Simulation summary

Within PBEsol+DMFT at 600 K, paramagnetic, BaNb₄O₆ (barium niobium oxide) in P4/mmm is found to have a mass enhancement m*/m from DFT+DMFT of 1.15, a DMFT electronic specific heat coefficient per formula unit of 8.4 mJ/(mol K²), a DMFT instantaneous local magnetic moment of 1.545 μ_B, a long-time local moment from DMFT of 0.14 μ_B and an energy gap from paramagnetic DMFT of 0.0 eV.